First-principles data

Task: estimate the DFT (r2SCAN) result for Ca₂Mg₃Y (space group P4/mmm).
Answer: cell volume per atom 30 Å3/atom